{"formula": "PtAu4", "sg": "I4/m, tetragonal", "case": "+0.75% biaxial strain in the (100) plane", "xc": "PBEsol", "remark": "without LO-TO splitting", "highest Γ-point phonon frequency [1/cm]": 145}
{"formula": "SrSc2TiO6", "sg": "P4/mmm, tetragonal", "xc": "MACE-MPA-0 (machine-learned potential)", "remark": "without LO-TO splitting", "highest Γ-point phonon frequency [1/cm]": 789}
{"formula": "Tl4PI", "sg": "R-3m, rhombohedral", "case": "on the lattice of Cs4PI", "xc": "PET-OMat-S (machine-learned potential)", "remark": "without LO-TO splitting", "highest Γ-point phonon frequency [1/cm]": 186}
{"formula": "α-CF4", "sg": "C2/c, monoclinic", "xc": "LDA", "remark": "without LO-TO splitting", "highest Γ-point phonon frequency [1/cm]": 1288}
{"formula": "ordered Ba0.5Ca0.5InAlTe4", "sg": "P422, tetragonal", "case": "-1% biaxial strain in the (001) plane", "xc": "r2SCAN", "remark": "without LO-TO splitting", "highest Γ-point phonon frequency [1/cm]": 324}
{"formula": "KTlZn2P2", "sg": "P-3m1, trigonal", "xc": "PBEsol", "remark": "without LO-TO splitting", "highest Γ-point phonon frequency [1/cm]": 339}
{"formula": "Cr2O3", "sg": "R-3c, rhombohedral", "xc": "r2SCAN+U", "remark": "without LO-TO splitting", "highest Γ-point phonon frequency [1/cm]": 678}
{"formula": "HfSn4S6Se4", "sg": "P3m1, trigonal", "xc": "r2SCAN+D3(BJ)", "remark": "without LO-TO splitting", "highest Γ-point phonon frequency [1/cm]": 352}
{"formula": "CoW(PO4)2", "sg": "P21/m", "xc": "r2SCAN+U", "remark": "without LO-TO splitting", "highest Γ-point phonon frequency [1/cm]": 1259}
{"formula": "Pb4O2SBr2", "sg": "C2/m, monoclinic", "xc": "r2SCAN", "remark": "without LO-TO splitting", "highest Γ-point phonon frequency [1/cm]": 438}
{"formula": "ZnInGaS4", "sg": "I-4, tetragonal", "xc": "HSE06", "remark": "without LO-TO splitting", "highest Γ-point phonon frequency [1/cm]": 361}
{"formula": "CdIn4Sb4S", "sg": "R3m, rhombohedral", "xc": "PBEsol", "remark": "without LO-TO splitting", "highest Γ-point phonon frequency [1/cm]": 287}
{"formula": "ordered Mg0.5Zn0.5PbSe2", "sg": "P-42m, tetragonal", "xc": "r2SCAN", "remark": "without LO-TO splitting", "highest Γ-point phonon frequency [1/cm]": 248}
{"formula": "GaSeF", "sg": "P63mc, hexagonal", "xc": "r2SCAN", "remark": "without LO-TO splitting", "highest Γ-point phonon frequency [1/cm]": 311}
{"formula": "AgP3O8", "sg": "C2/m, monoclinic", "xc": "r2SCAN", "remark": "has imaginary modes; without LO-TO splitting", "highest Γ-point phonon frequency [1/cm]": 1297}
{"formula": "Gd2Si2O7", "sg": "C2/m", "case": "-0.75% biaxial strain in the (100) plane", "xc": "MACE-MPA-0 (machine-learned potential)", "remark": "without LO-TO splitting", "highest Γ-point phonon frequency [1/cm]": 1019}
{"formula": "TaPd2", "sg": "Immm", "xc": "optB88-vdW", "remark": "without LO-TO splitting", "highest Γ-point phonon frequency [1/cm]": 202}
{"formula": "rutile-type CaBr2", "sg": "P42/mnm", "xc": "PBEsol", "remark": "without LO-TO splitting", "highest Γ-point phonon frequency [1/cm]": 207}
{"formula": "MgMoN2", "sg": "P63/mmc, hexagonal", "case": "+2.4% biaxial strain in the (11-20) plane", "xc": "r2SCAN", "remark": "without LO-TO splitting", "highest Γ-point phonon frequency [1/cm]": 759}
{"formula": "NiCu6", "sg": "R-3, rhombohedral", "xc": "GFN1-xTB (tight binding)", "remark": "without LO-TO splitting", "highest Γ-point phonon frequency [1/cm]": 146}
{"formula": "BaPtTe", "sg": "I41md, tetragonal", "xc": "PET-OMat-S (machine-learned potential)", "remark": "without LO-TO splitting", "highest Γ-point phonon frequency [1/cm]": 151}
{"formula": "ordered ZrS0.5Se0.5Te", "sg": "Imm2, orthorhombic", "xc": "PBEsol", "remark": "without LO-TO splitting", "highest Γ-point phonon frequency [1/cm]": 270}
{"formula": "SrBePH", "sg": "P3m1, trigonal", "xc": "HSE06", "remark": "without LO-TO splitting", "highest Γ-point phonon frequency [1/cm]": 1470}
{"formula": "Hf4PtPd", "sg": "P4/mmm", "xc": "HSE06", "remark": "without LO-TO splitting", "highest Γ-point phonon frequency [1/cm]": 176}